| formula | space group | system | functional | remark | result | expt. |
|---|---|---|---|---|---|---|
| cubic Fe3Sn | Pm-3m, no. 221 | - | DFT (r2SCAN) | - | magnetisation 1.65 T; spin polarisation at Fermi level -14 % | Fe3Sn (P63/mmc): saturation magnetisation = 1.48 T (300 K) |
| tetragonal NiCu6Zn | P4/mmm, no. 123 | +1.5% isotropic strain within the (001) plane | SevenNet-0 (machine-learned potential) | - | energy relative to the unstrained cell 1.569 meV/atom; mean in-plane stress, positive in tension 1.320 GPa | - |
| monoclinic Sc4AsSbPBi | P2/m, no. 10 | - | DFT (r2SCAN) | - | formation energy -1.21 eV/atom | - |
| hexagonal Cr4GeSiC2 | P-6m2, no. 187 | - | DFT (r2SCAN) | - | bulk modulus 138 GPa | - |
| PbTiS2 | R-3m | - | DFT (r2SCAN) | the magnetic order is undecided | largest atomic moment 0.35 μB; magnetisation 0.06 T; size of the spin polarisation at Fermi level 24 %; lead of parallel spins over the best other order 1 meV per magnetic atom | - |
| orthorhombic ScZr2Au3Al3 | Amm2, no. 38 | +1% isotropic strain within the (001) plane | DFT (r2SCAN) | - | volume 18.7 Å³/atom | - |
| orthorhombic Ba7P3N | Cmcm, no. 63 | - | r2SCAN+rVV10 | - | magnetisation 0.061 T; spin polarisation at Fermi level 65 % | - |
| monoclinic KNaZnO2 | C2/c, no. 15 | - | DFT (r2SCAN) | - | electron effective mass 0.38 m_e | - |
| tetragonal Co2AgNi | P4/mmm, no. 123 | - | EAM (force field) | - | shear modulus (Hill average) 47.25 GPa; Young's modulus (Hill average) 128.0 GPa; elastic constant C11 178.6 GPa; elastic constant C12 130.1 GPa; elastic constant C13 129.1 GPa; elastic constant C33 181.8 GPa | - |
| monoclinic Sc8CoCu2 | C2/m, no. 12 | (010)-oriented surface, Sc8CoCu2 termination above Sc8CoCu2 | DFT (r2SCAN) | - | surface energy 1.34 J/m2 | - |
| tetragonal Ba6ZnIn2 | P42/mnm, no. 136 | - | DFT (r2SCAN) | - | formation energy -0.33 eV/atom | - |
| tetragonal TiTaFeRu | P4mm, no. 99 | - | DFT (r2SCAN) | - | reflectance (450 nm) 53 %; reflectance (550 nm) 55 %; reflectance (633 nm) 57 %; reflectance (650 nm) 56 % | - |
| rhombohedral RbK2BiI6 | R3, no. 146 | - | r2SCAN+rVV10 | - | calculated least direct gap with spin-orbit coupling 2.26 eV | - |
| rhombohedral Cs3K3GeI8 | R-3m, no. 166 | - | r2SCAN+rVV10 | - | energy above hull 53 meV/atom; cohesive energy 2.80 eV/atom; density 3.53 g/cm³; formation energy with spin-orbit coupling -1.402 eV/atom | - |
| triclinic NaNbAs2O7 | P1, no. 1 | - | r2SCAN shifted to the HSE06 gap | - | onset of direct absorption at 1 per μm 4.50 eV; calculated onset above band gap 0.12 eV; onset of direct absorption at 10 per μm 4.52 eV; direct absorption at 589 nm 0.00 per μm; efficiency of an ideal solar cell 0.5 μm thick by direct absorption 0.0 % | - |
| tetragonal Ti2VRu | P4/mmm, no. 123 | - | DFT (r2SCAN) | - | electrons per atom (filled shells, Ti 3d) 2.9; band centre from the Fermi level (filled shells, Ti 3d) -2.05 eV; electrons per atom (filled shells, V 3d) 3.9; band centre from the Fermi level (filled shells, V 3d) -1.80 eV; electrons per atom (filled shells, Ru 4d) 7.4; band centre from the Fermi level (filled shells, Ru 4d) -2.74 eV | - |